Computed values

Calculations on Sn5Te6 in R-3m with r2SCAN+rVV10 yield a shear modulus of 13 GPa and a Young's modulus of 34 GPa.
Calculations on Fe7Ca2O11 in C2/m, No. 12 with r2SCAN+U+rVV10 yield a shear modulus of 77 GPa and a Young's modulus of 202 GPa.
Calculations on Pt3Ge4 in R-3m, No. 166 with r²SCAN yield a shear modulus of 28.0 GPa, a Young's modulus of 78.9 GPa, a Poisson ratio of 0.41, a density of 11.8 g/cm³, a hydrostatic bulk modulus of 145 GPa and a universal anisotropy index of 2.6.
Calculations on TiCrSb in Pnma with r²SCAN yield a shear modulus of 46.0 GPa, a Young's modulus of 119 GPa, a Poisson ratio of 0.29, a density of 6.71 g/cm³, a hydrostatic bulk modulus of 93.4 GPa and a universal anisotropy index of 0.30.
With r²SCAN, we obtain for Ga3Pd2Y2 in C2/m, No. 12 a shear modulus of 43.2 GPa, a Young's modulus of 114 GPa, a Poisson ratio of 0.32, a density of 7.52 g/cm³, a hydrostatic bulk modulus of 103 GPa and a universal anisotropy index of 0.47.
With r²SCAN, we obtain for SrMgPdSi2 in I-4m2 a shear modulus of 50.7 GPa, a Young's modulus of 126 GPa, a Poisson ratio of 0.24, a density of 4.61 g/cm³, a hydrostatic bulk modulus of 79.7 GPa and a universal anisotropy index of 0.12.
With r²SCAN, we obtain for InPd6Ba2P in R-3m, No. 166 a shear modulus of 22.0 GPa, a Young's modulus of 60.6 GPa, a Poisson ratio of 0.38, a density of 7.87 g/cm³, a hydrostatic bulk modulus of 82.1 GPa and a universal anisotropy index of 0.87.
With r²SCAN, we obtain for Rh12Sr2Ge7 in P-6, No. 174 a shear modulus of 65.4 GPa, a Young's modulus of 174 GPa, a Poisson ratio of 0.33, a density of 9.50 g/cm³, a hydrostatic bulk modulus of 168 GPa and a universal anisotropy index of 0.32.